C18H12N6NiS4 (P-1) by r2SCAN+rVV10 -> electron mass (at 12° from the normal to the bc plane) 4.7 m_e, electron mass (at 13° from c) 16 m_e, electron mass (at 19° from the normal to the ac plane) 17 m_e
PbAcO<sub>2</sub>F (P2<sub>1</sub>/m) by r2SCAN -> electron mass (along b) 0.65 m_e, electron mass (at 14° from the normal to the bc plane) 0.67 m_e, electron mass (at 14° from c) 1.7 m_e
SnTeO<sub>4</sub> (Pnc2) by r2SCAN -> electron mass (along b) 0.33 m_e, electron mass (along c) 0.37 m_e, electron mass (along a) 0.63 m_e
K<sub>2</sub>CaThO<sub>4</sub> (P2/m) by r2SCAN -> electron mass (along [101]) 0.55 m_e, electron mass (along b) 0.71 m_e, electron mass (at 4° from [10−1]) 1.2 m_e
C<sub>8</sub>H<sub>24</sub>FeN<sub>2</sub>Se<sub>10</sub>Sn<sub>4</sub> (I-4) by r2SCAN+rVV10 -> electron mass (in the ab plane) 0.93 m_e, electron mass (along c) 0.45 m_e
Na<sub>2</sub>Pb(BO<sub>3</sub>)<sub>2</sub> (R-3) by r2SCAN -> electron mass (in the ab plane) 0.63 m_e, electron mass (along c) 0.80 m_e
Cs2Rb3IO6 (C2/m) by r2SCAN -> electron mass (at 7° from the normal to the bc plane) 0.45 m_e, electron mass (at 7° from c) 0.47 m_e, electron mass (along b) 0.51 m_e
Zr4O5N2 (P1) by r2SCAN -> electron mass (at 11° from [1−1−1]) 0.82 m_e, electron mass (at 22° from the normal to the ac plane) 0.91 m_e, electron mass (at 8° from [101]) 1.4 m_e
ZrCl<sub>4</sub> (zirconium tetrachloride) (P2/c) by r2SCAN+rVV10 -> electron mass (along c) 3.1 m_e, electron mass (along b) 5.5 m_e, electron mass (normal to the bc plane) 6.3 m_e
C<sub>18</sub>H<sub>18</sub>ClFeN (P-1) by r2SCAN+rVV10 -> electron mass (at 15° from [101]) 6.8 m_e, electron mass (at 2° from [10−1]) 16 m_e
NaGaF<sub>4</sub> (Pbcn) by r2SCAN -> electron mass (along b) 0.54 m_e, electron mass (along a) 0.60 m_e, electron mass (along c) 0.63 m_e
ZnSnAs2 (P-4m2) by r2SCAN+rVV10 -> electron mass (in the ab plane) 0.029 m_e, electron mass (along c) 0.056 m_e
Zr(HPO4)2·H2O (P21/c) by r2SCAN+rVV10 -> electron mass (along a) 5.3 m_e, electron mass (along b) 9.2 m_e
Ti<sub>2</sub>VO<sub>5</sub> (C2/c) by r2SCAN+U -> electron mass (at 10° from c) 1.2 m_e, electron mass (along b) 1.7 m_e, electron mass (at 10° from the normal to the bc plane) 3.1 m_e
MnZrS<sub>3</sub> (P2<sub>1</sub>/m) by r2SCAN -> electron mass (along b) 0.59 m_e, electron mass (at 19° from [101]) 0.77 m_e, electron mass (at 18° from [10−1]) 2.1 m_e
TlGdSiS4 (P21) by r2SCAN+rVV10 -> electron mass (normal to the ab plane) 18 m_e, electron mass (along a) 26 m_e, electron mass (along b) 27 m_e